Task: estimate the DFT (PBEsol) result for Sr2Pd2Al (Fdd2).
Answer: unit cell volume 954.4 Å³, number of formula units Z 8 and volume per atom 23.86 Å³

Q: What does r2SCAN+D3(BJ)-ATM give for Au4CuGa (Cmmm)?
A: The cell volume V is 191.6 Å³ and the number of atoms in the cell is 12.

Q: What does MACE-MPA-0 (machine-learned potential) give for CoNi₃Sn₄ (No. 10)?
A: The cell volume V is 140.1 Å³ and the number of formula units Z is 1.

Task: estimate the DFT (PBEsol) result for RbK4AuAs2 (R-3m).
Answer: volume of the conventional unit cell (hexagonal axes, Z = 3) 762.7 Å³ and volume per atom 31.78 Å³

Q: What does DFT (PBEsol) give for Hf₂NTi (No. 71)?
A: The unit cell volume (8 atoms) is 127.0 Å³ and the volume per atom is 15.88 Å³.

Task: estimate the r2SCAN meta-GGA result for AuBa₂Si (No. 160).
Answer: volume of the unit cell (hexagonal axes) 475.5 Å³, number of formula units Z 3 and volume per atom 39.63 Å³

Task: estimate the r2SCAN meta-GGA result for AsPb₃Zr₅ (No. 193).
Answer: unit cell volume (18 atoms) 400.5 Å³ and volume per atom 22.25 Å³

Q: What does PET-MAD-S 1.6 (machine-learned potential) give for Mg₂RaS₃ (No. 71)?
A: The unit cell volume (Z = 2) is 289.2 Å³.

Q: What does r2SCAN+rVV10 give for Cl₆DyNa₃ (No. 14)?
A: The unit cell volume (Z = 2) is 485.0 Å³.

Task: estimate the r2SCAN meta-GGA result for SrTc2F11 (I4/mcm).
Answer: volume of the conventional unit cell 868.0 Å³ and number of formula units Z 4

Task: estimate the HSE03 result for Zr3W2 (I4/mmm).
Answer: unit cell volume 198.8 Å³ and number of formula units Z 2

Q: What does r2SCAN meta-GGA give for Al₆CoCu₂Rh (No. 156)?
A: The unit cell volume (10 atoms) is 144.5 Å³ and the volume per atom is 14.45 Å³.

Q: What does DFT (PBEsol) give for B₆CrV₂ (No. 191)?
A: The cell volume is 68.42 Å³, the number of atoms in the cell is 9 and the volume per atom is 7.603 Å³.

Q: What does DFT (PBEsol) give for open-framework Si (Si24)?
A: The unit cell volume is 518.1 Å³ and the number of atoms in the cell is 24.

Q: What does r2SCAN meta-GGA give for GaNi₃Ti₄ (No. 166)?
A: The cell volume V (hexagonal axes) is 335.5 Å³ and the number of formula units Z is 3.

Task: estimate the DFT (PBE) result for HfSe₈Zr₃ (No. 12).
Answer: unit cell volume 631.9 Å³, number of formula units Z 2 and volume per atom 26.33 Å³